First-principles data

With r2SCAN+U shifted to the HSE06 gap, we obtain for ZrMnO3 (R3c) a direct absorption edge (α = 1 μm⁻¹) of 4.63 eV, a calculated absorption onset relative to the band gap of 0.05 eV, a direct absorption edge (α = 10 μm⁻¹) of 4.69 eV, a linear absorption coefficient (direct transitions, 589 nm) of 0.00 per μm and an ideal solar cell efficiency for a 0.5 μm thick absorber with direct absorption only of 0.0 %.

With r2SCAN shifted to the HSE06 gap, we obtain for InGe2NbO8 (I-4m2) a direct absorption edge (α = 1 μm⁻¹) of 4.72 eV, a calculated absorption onset relative to the band gap of 0.03 eV, a direct absorption edge (α = 10 μm⁻¹) of 5.08 eV, a linear absorption coefficient (direct transitions, 589 nm) of 0.00 per μm and an ideal solar cell efficiency for a 0.5 μm thick absorber with direct absorption only of 0.0 %.

Calculations on C7H6BrNO (P212121) with r2SCAN+rVV10 shifted to the HSE06 gap yield a direct absorption edge (α = 1 μm⁻¹) of 4.01 eV, a calculated absorption onset relative to the band gap of 0.16 eV, a direct absorption edge (α = 10 μm⁻¹) of 4.05 eV, a linear absorption coefficient (direct transitions, 589 nm) of 0.00 per μm and an ideal solar cell efficiency for a 0.5 μm thick absorber with direct absorption only of 0.0 %.

With r2SCAN+rVV10 shifted to the HSE06 gap, we obtain for C10H16B2N2O2 (C2/c) a direct absorption edge (α = 1 μm⁻¹) of 4.54 eV, a calculated absorption onset relative to the band gap of 0.05 eV, a direct absorption edge (α = 10 μm⁻¹) of 4.77 eV, a linear absorption coefficient (direct transitions, 589 nm) of 0.00 per μm and an ideal solar cell efficiency for a 0.5 μm thick absorber with direct absorption only of 0.0 %.